Calculated properties

Crystal & Space group & Functional & Result \\
\hline
orthorhombic barium orthoplumbate (Ba2PbO4) & Pbam & PBE & volume of the conventional unit cell 257.4 Å³; number of atoms in the cell 14; volume per atom 18.39 Å³ \\
tetragonal KAg2SbS4 & I-42m & HSEsol & volume of the conventional unit cell 396.6 Å³; number of atoms in the cell 16 \\
monoclinic Pb7S6Se & C2/m & PET-OMAD-S (machine-learned potential) & volume of the conventional unit cell (Z = 2) 731.0 Å³ \\
hexagonal Ti2TaC & P63/mmc & r2SCAN & volume of the conventional unit cell (8 atoms) 114.3 Å³ \\
ZrTiO4 & I-4m2 & PBEsol & volume of the conventional unit cell 152.8 Å³; number of atoms in the cell 12; volume per atom 12.73 Å³ \\
B1 gallium nitride & - & r2SCAN & volume of the conventional unit cell 75.40 Å³; number of atoms in the cell 8 \\
B2 ScIr & Pm-3m & r2SCAN & volume of the conventional unit cell 33.33 Å³; number of atoms in the cell 2 \\
AgCuIn2Te4 & I-42m & rev-vdW-DF2 & volume of the conventional unit cell 531.8 Å³; number of formula units Z 2 \\